Computed values

Pb$_3$ZrNb$_2$O$_9$ (space group Cmmm)
functional: SevenNet-0 (machine-learned potential)
unit cell volume (30 atoms): 427.5 Å³

MgPbAs$_2$ (space group P3m1)
functional: PET-OMAD-S (machine-learned potential)
volume of the unit cell (Z = 1): 115.6 Å³
volume per atom: 28.91 Å³

NaAg3ZrSe4 (space group P-43m)
functional: DFT (LDA)
unit cell volume (Z = 1): 232.8 Å³

B$_4$PAsSb$_2$ (space group Amm2)
functional: DFT (r2SCAN)
unit cell volume: 244.3 Å³
number of atoms in the cell: 16

eta-trimanganese dinitride
functional: r2SCAN+U
unit cell volume: 114.2 Å³
number of formula units Z: 2

CaZn$_2$Al$_2$ (space group I4/mmm)
functional: DFT (r2SCAN)
unit cell volume: 189.6 Å³
number of atoms in the cell: 10

YScTaNbO$_8$ (space group P2)
functional: DFT-PBEsol
conventional cell volume: 143.6 Å³
number of atoms in the cell: 12

KCu$_2$Ni$_2$S$_3$ (space group P4mm)
functional: DFT (r2SCAN)
cell volume V: 133.0 Å³
number of atoms in the cell: 8

Na$_5$VO$_4$(SO$_4$) (space group Pc)
functional: DFT (r2SCAN)
unit-cell volume (Z = 4): 881.4 Å³
volume per atom: 14.69 Å³

galena (lead monosulfide)
functional: DFT (r2SCAN)
volume of the unit cell (Z = 4): 213.3 Å³

kotulskite (palladium monotelluride)
functional: DFT-PBE
unit cell volume: 88.28 Å³
number of atoms in the cell: 4
volume per atom: 22.07 Å³

In$_2$AlNAs$_2$ (space group P3m1)
functional: PET-MAD-S 1.6 (machine-learned potential)
conventional cell volume (Z = 1): 131.8 Å³